Simulation summary

| crystal | space group | functional | result |
|---|---|---|---|
| åkermanite (dicalcium magnesium disilicate) | - | vdW-DF-cx | unit cell volume (Z = 2) 306.0 Å³ |
| Ir₃Ni₄Ta₂Se | Immm | r2SCAN+rVV10 | unit cell volume (Z = 4) 577.2 Å³ |
| TbRb₃Sb₂Te₆ | C2/m | r2SCAN+rVV10 | unit cell volume 887.3 Å³; number of formula units Z 2 |
| Pt₂YB | P6₂22 | r²SCAN | unit cell volume (Z = 3) 195.4 Å³ |
| Sc3MgSi | P21/c | r²SCAN | unit cell volume (Z = 16) 1748 Å³ |
| SnPd₂Ag₂Sb | P4mm | r²SCAN | unit cell volume (Z = 1) 113.2 Å³ |
| Cd₃SiS₂F₆ | P3̄m1 | r2SCAN+D3(BJ) | unit cell volume 194.0 Å³; number of atoms in the cell 12 |
| In | R-3m | PBEsol | unit cell volume (hexagonal axes) 76.90 Å³; number of atoms in the cell 3 |
| Mn₂AsTe₂ | R3̄m | r2SCAN+rVV10 | unit cell volume (hexagonal axes) 343.4 Å³; number of atoms in the cell 15; volume per atom 22.89 Å³ |
| PtSc6N4 | I4/mmm | r²SCAN | unit cell volume (22 atoms) 299.0 Å³ |
| AlTlMgSeTe₃ | P1 | PBEsol | unit cell volume 220.5 Å³; number of atoms in the cell 7; volume per atom 31.49 Å³ |
| Sc₂Zn₃N₄ | P6₃/mmc | r²SCAN | unit cell volume (Z = 2) 204.5 Å³ |
| C₉H₁₁ClN₄ | P1̄ | r2SCAN+rVV10 | unit cell volume (Z = 2) 484.5 Å³ |
| BiInNa₂ | Cmcm | HSE06 | unit cell volume 472.8 Å³; number of formula units Z 4; volume per atom 29.55 Å³ |
| AgCrO₂ (silver chromite) | P2/c | r2SCAN+U | unit cell volume (Z = 2) 95.68 Å³ |
| ordered Ba₀.₂₅Sr₁.₇₅Ti₃O₈ | Cm | HSE06 | unit cell volume (104 atoms) 1390 Å³ |